Q: What does DFT-r2SCAN give for barium metasilicate (BaSiO3) [R-3m]?
A: The unit cell volume (hexagonal axes, 45 atoms) is 533.0 Å³ and the volume per atom is 11.85 Å³.

Task: estimate the PBEsol+D3(BJ)-ATM result for ordered CdS0.25Se0.5Te0.25 [P-4m2].
Answer: unit cell volume 222.5 Å³ and number of atoms in the cell 8

Task: estimate the DFT-r2SCAN result for PtNiGeSi [Pmc21].
Answer: unit cell volume 113.6 Å³ and number of atoms in the cell 8

Task: estimate the DFT-r2SCAN result for TaCu3Po3Se [R3m].
Answer: unit cell volume (hexagonal axes, 24 atoms) 646.6 Å³

Task: estimate the GFN1-xTB (tight binding) result for Sn7C [P-43m].
Answer: unit cell volume (8 atoms) 224.5 Å³

Task: estimate the r2SCAN+rVV10 result for K4U3TiS8 [R-3m].
Answer: unit cell volume (hexagonal axes) 1212 Å³ and number of atoms in the cell 48

Task: estimate the SevenNet-l3i5 (machine-learned potential) result for CaCu2In [Pmma].
Answer: unit cell volume 157.2 Å³, number of atoms in the cell 8 and volume per atom 19.65 Å³

Task: estimate the MACE-MPA-0 (machine-learned potential) result for Eu2Ca4Sn3Pb5 [C2].
Answer: unit cell volume 917.7 Å³ and number of atoms in the cell 28

Task: estimate the DFT-r2SCAN result for LiCuAl2S4 [I-4].
Answer: unit cell volume (16 atoms) 302.4 Å³ and volume per atom 18.90 Å³

Q: What does DFT-r2SCAN give for Hf2GeP [P63/mmc]?
A: The unit cell volume (8 atoms) is 152.4 Å³ and the volume per atom is 19.05 Å³.

Q: What does rev-vdW-DF2 give for CoAuAs4 [C2/m]?
A: The unit cell volume is 218.7 Å³ and the number of atoms in the cell is 12.

Q: What does DFT-PBEsol give for zinc-blende ZnS [F-43m]?
A: The unit cell volume (8 atoms) is 153.8 Å³ and the volume per atom is 19.23 Å³.

Task: estimate the PET-OMat-S (machine-learned potential) result for K2BaPb2Te4 [C2/m].
Answer: unit cell volume (18 atoms) 749.6 Å³ and volume per atom 41.64 Å³

Task: estimate the r2SCAN+U+rVV10 result for RbAgMoBr6 [C2/c].
Answer: unit cell volume (Z = 4) 1239 Å³ and volume per atom 34.41 Å³

Q: What does r2SCAN+rVV10 give for CaGa2Te4 [Cccm]?
A: The unit cell volume is 870.8 Å³ and the number of atoms in the cell is 28.

Task: estimate the DFT-r2SCAN result for Ti5Si4 [P41212].
Answer: unit cell volume 543.2 Å³ and number of formula units Z 4

Task: estimate the r2SCAN+rVV10 result for MnNb2Se6 [C2/m] (remark: not the ground state).
Answer: unit cell volume 401.2 Å³, number of formula units Z 2 and volume per atom 22.29 Å³

Q: What does PET-OMat-S (machine-learned potential) give for HfZrC2 [Pmmn]?
A: The unit cell volume is 102.3 Å³ and the number of formula units Z is 2.

Q: What does MACE-MPA-0 (machine-learned potential) give for Sn3GeO8 [Immm]?
A: The unit cell volume is 284.0 Å³ and the number of formula units Z is 2.

Task: estimate the PET-OMAD-S (machine-learned potential) result for Pd6SnPb [Fm-3m].
Answer: unit cell volume 514.1 Å³ and number of formula units Z 4

Task: estimate the DFT (LDA) result for GeZnO2 [P4mm].
Answer: unit cell volume (Z = 1) 55.62 Å³

Task: estimate the r2SCAN+rVV10 result for calcium zinc oxysulfide (CaZnOS) [P63mc].
Answer: unit cell volume (8 atoms) 136.4 Å³

Task: estimate the DFT-r2SCAN result for SrZn3ZrN4 [P42/m].
Answer: unit cell volume (36 atoms) 486.7 Å³ and volume per atom 13.52 Å³

Q: What does DFT-r2SCAN give for TaGe2 [Fddd]?
A: The unit cell volume (Z = 8) is 388.5 Å³.